DFT results

crystal; space group; theory; average interband contribution to Im(ε) in the 800–2500 nm range
BaTa₄O₆; P4/mmm; r2SCAN meta-GGA; 4.7
Sc4P3; R-3m; r2SCAN meta-GGA; 24
Ca₂ZnGa₃; Fmmm; r2SCAN meta-GGA; 21
TiTaSn4; I4/mcm; r2SCAN meta-GGA; 37
Mn₂CoAl; P4mm; r2SCAN meta-GGA; 21
Ba2Ga4SnGe3; P-4m2; r2SCAN meta-GGA; 20
Pd₉Au₂Sn; P4/mmm; r2SCAN meta-GGA; 56
Ta₂Ru₃In; P4/mmm; r2SCAN meta-GGA; 20
Y₆GeSi₂Te₃; C2/m; r²SCAN+rVV10; 13
ZrNi₂Ga₃; P6/mmm; r2SCAN meta-GGA; 18
Y₃Au₃Al₈; C2/m; r2SCAN meta-GGA; 41
Zr2RhGa2; P4/mbm; r2SCAN meta-GGA; 28
NbMn2Pt; P4/mmm; r2SCAN meta-GGA; 29
Ba₂La₂Sb₂O; I4/mmm; r²SCAN+rVV10; 8.3
TiPd₉Te₂; P4/mmm; r2SCAN meta-GGA; 39
Y₂RhIrZn; Imm2; r2SCAN meta-GGA; 30
ZrTiRh₂; Cmcm; r2SCAN meta-GGA; 35
ScTiGe; I4/mmm; r2SCAN meta-GGA; 21
WAl2; Cmcm; r2SCAN meta-GGA; 16
Sc₄GeTe₂Se; P2/m; r2SCAN meta-GGA; 8.4
YRuRhGe2; I-4m2; r2SCAN meta-GGA; 18
W2Si; I4/mcm; r2SCAN meta-GGA; 32